At the HSE06 level, W₅Zn₄CuBa₁₀O₃₀ (C2/m) shows a largest sphere-integrated Cu moment magnitude of 0.80 Bohr magnetons.